Computed values

Compound; Space group; Method; Conventional cell volume (10 atoms) [Å³]
LaFe₂Si₂; I4/mmm; DFT (PBE); 163.1